First-principles data

With r2SCAN+D4, we obtain for CuC4N3 [P21] a net spin moment of 0.00 μB/atom.

With DFT (r2SCAN), we obtain for CsFeTi2Te2 [P4/mmm] (remark: the magnetic order is undecided) a net spin moment of 0.07 μB/atom.

Calculations on BiAuI2Br2 [C2/m] with DFT (r2SCAN) yield a net spin moment of 0.00 μB/atom.

Calculations on KCdAu3(CN)6 [P312] with DFT (r2SCAN) yield a net spin moment of 0.00 μB/atom.

Calculations on InSeCl [Cm] with HSE06+D3 yield a net spin moment of 0.00 μB/atom.

Calculations on ZrCl3 [R-3c] with r2SCAN+D4 yield a net spin moment of 0.00 μB/atom.

With LDA (VWN), we obtain for CdCo2Ge [Fm-3m] a net spin moment of 0.06 μB/atom.

Calculations on SrAgP [P63/mmc] with r2SCAN+rVV10 yield a net spin moment of 0.00 μB/atom.

With DFT (r2SCAN), we obtain for HfPt2CdSb2 [I-42d] a net spin moment of 0.00 μB/atom.

Calculations on Ba3Sr4Pd [I4/m] with DFT (r2SCAN) yield a net spin moment of 0.02 μB/atom.

Calculations on Zr2O3(C4O4) [Cmmm] with r2SCAN+rVV10 yield a net spin moment of 0.00 μB/atom.

Calculations on Mg3Ti3C2O4 [P-3m1] with DFT (PBEsol) yield a net spin moment of 0.00 μB/atom.

Calculations on Th4Si3As [Pm-3m] with DFT (r2SCAN) yield a net spin moment of 0.00 μB/atom.

With DFT (r2SCAN), we obtain for CaPt2Al2 [I4/mmm] a net spin moment of 0.00 μB/atom.

With DFT (r2SCAN), we obtain for Th2In [I4/mcm] a net spin moment of 0.00 μB/atom.

Calculations on LiMnBr4 [I-4] with r2SCAN+U yield a net spin moment of 0.00 μB/atom.

Calculations on LiZrIrPt [F-43m] with DFT (r2SCAN) yield a net spin moment of 0.00 μB/atom.

With DFT (r2SCAN), we obtain for MgAgZn [Imma] a net spin moment of 0.00 μB/atom.

Calculations on SbBO3 [R3c] with DFT (r2SCAN) yield a net spin moment of 0.00 μB/atom.

With HSEsol, we obtain for K3NaS2 [P4/nmm] a net spin moment of 0.00 μB/atom.

With DFT (r2SCAN), we obtain for Ni3Se2S4 [P21/c] a net spin moment of 0.00 μB/atom.

Calculations on Nb5Ga3 [I4/mcm] with DFT (r2SCAN) yield a net spin moment of 0.00 μB/atom.

With DFT (r2SCAN), we obtain for Lu2IrHg [P4/mmm] a net spin moment of 0.00 μB/atom.

Calculations on Sc3Zr3C2S4 [R3m] with DFT (r2SCAN) yield a net spin moment of 0.00 μB/atom.

With DFT (PBE), we obtain for Zr5Zn3 [P63/mcm] a net spin moment of 0.00 μB/atom.

With DFT (r2SCAN), we obtain for ZrNi3B2 [P6/mmm] a net spin moment of 0.25 μB/atom.

With r2SCAN+rVV10, we obtain for Rb6CdBr8F32 [P422] a net spin moment of 0.00 μB/atom.

With hybrid DFT (HSE06), we obtain for alpha-BaZn2P2 a net spin moment of 0.00 μB/atom.

With r2SCAN+rVV10, we obtain for CaMn2O4 [Ama2] a net spin moment of 0.00 μB/atom.

Calculations on GdHBr [R-3m] with r2SCAN+rVV10 yield a net spin moment of 0.00 μB/atom.

Calculations on TlLaO2 [R-3m] with r2SCAN+rVV10 yield a net spin moment of 0.00 μB/atom.

With DFT (r2SCAN), we obtain for Nb3GeH [P42/mmc] a net spin moment of 0.00 μB/atom.